Compound & Space group & Method & Result \\
\hline
Co$_{4}$PtAl$_{5}$ & No. 123 & DFT-HSE06 & unit cell volume 117.7 Å³; number of atoms in the cell 10 \\
Nb$_{2}$O$_{5}$ & No. 55 & PET-OMAD-S (machine-learned potential) & unit cell volume 245.4 Å³; number of formula units Z 2 \\
Cs2MgNiBr6 & R-3m & r2SCAN+U+rVV10 & unit cell volume (hexagonal axes) 1805 Å³; number of atoms in the cell 60 \\
Zr$_{2}$NI$_{2}$ & No. 164 & r2SCAN+rVV10 & cell volume V 112.2 Å³; number of atoms in the cell 5 \\
HfZrTi2O8 & Pmmm & PET-OMat-S (machine-learned potential) & unit cell volume 142.2 Å³; number of formula units Z 1 \\
TiPd$_{2}$Al$_{7}$ & No. 139 & DFT-r2SCAN & cell volume V 329.6 Å³; number of formula units Z 2 \\
Rb$_{2}$N$_{2}$F & No. 12 & DFT-PBEsol & cell volume (Z = 2) 210.7 Å³; volume per atom 21.07 Å³ \\
Ba$_{3}$IrO$_{6}$ & No. 87 & DFT-r2SCAN & unit cell volume 1647 Å³; number of atoms in the cell 100 \\
Cs$_{2}$Li$_{2}$SeTe & No. 99 & vdW-DF & unit cell volume 203.5 Å³; number of atoms in the cell 6 \\
Ta28O33 & P4/mmm & DFT-r2SCAN & unit-cell volume 838.1 Å³; number of atoms in the cell 61 \\
Zr2NbAl & P42/mmc & DFT-r2SCAN & volume of the conventional unit cell 158.8 Å³; number of atoms in the cell 8; volume per atom 19.85 Å³ \\
khatyrkite (Al$_{2}$Cu) & - & EAM (force field) & unit-cell volume (12 atoms) 176.6 Å³; volume per atom 14.72 Å³ \\
Rb2CaCdF6 & Fm-3m & r2SCAN+D3(BJ) & volume of the unit cell (Z = 4) 688.4 Å³ \\
chalcopyrite CuGaS2 & I-42d & PBEsol+D3(BJ) & unit-cell volume 289.5 Å³; number of formula units Z 4 \\
PbLaAuSeTe2 & Cmcm & MACE-MPA-0 (machine-learned potential) & unit-cell volume (Z = 4) 726.7 Å³; volume per atom 30.28 Å³ \\
Zr$_{8}$C$_{3}$ON$_{3}$ & No. 166 & DFT-r2SCAN & cell volume (hexagonal axes, 45 atoms) 598.5 Å³ \\
Pb$_{15}$TcO$_{16}$ & No. 107 & DFT-r2SCAN & cell volume 1353 Å³; number of formula units Z 2 \\
Ca2SeS & P-4m2 & r2SCAN+rVV10 & conventional cell volume 130.8 Å³; number of formula units Z 1; volume per atom 32.69 Å³ \\
Na$_{2}$LaSbS$_{4}$ & No. 10 & r2SCAN+D3(BJ)-ATM & unit cell volume 190.1 Å³; number of formula units Z 1 \\
Be2SnZn2S5 & Imm2 & DFT-PBEsol & unit cell volume (20 atoms) 369.1 Å³ \\
GdNpTe$_{4}$ & No. 44 & DFT-r2SCAN & unit cell volume (12 atoms) 380.8 Å³; volume per atom 31.73 Å³ \\
KCd$_{2}$Hg$_{2}$As$_{3}$ & No. 166 & DFT-r2SCAN & conventional cell volume (hexagonal axes, 24 atoms) 648.5 Å³ \\
CeNb$_{2}$O$_{6}$ & No. 60 & r2SCAN+U & volume of the unit cell (Z = 4) 469.8 Å³ \\
Pb3Ge3S2Se4 & P-3m1 & DFT-PBEsol & unit-cell volume (12 atoms) 286.0 Å³ \\
BaGa & No. 63 & DFT-PBEsol & unit cell volume 263.0 Å³; number of atoms in the cell 8 \\
Nb8Ni3Ru & C2/m & PET-OMAD-S (machine-learned potential) & unit cell volume 370.4 Å³; number of formula units Z 2 \\
Ta$_{2}$NbSi$_{6}$ & No. 21 & PET-OMat-S (machine-learned potential) & unit cell volume 265.1 Å³; number of formula units Z 2; volume per atom 14.73 Å³ \\
SnAgGe & No. 216 & DFT-r2SCAN & unit-cell volume (12 atoms) 274.3 Å³ \\
Mg$_{2}$Zn$_{3}$S$_{2}$Se$_{3}$ & No. 44 & WC & volume of the conventional unit cell 459.1 Å³; number of atoms in the cell 20; volume per atom 22.95 Å³ \\
GeSb$_{2}$Se$_{2}$Te$_{2}$ & No. 119 & DFT-r2SCAN & volume of the unit cell (Z = 2) 398.3 Å³ \\
Ta$_{6}$AlC$_{4}$ & No. 63 & DFT-r2SCAN & volume of the conventional unit cell 562.3 Å³; number of atoms in the cell 44; volume per atom 12.78 Å³ \\
MgGa$_{2}$S$_{2}$Te$_{2}$ & No. 1 & DFT-r2SCAN & conventional cell volume 191.5 Å³; number of formula units Z 1; volume per atom 27.35 Å³ \\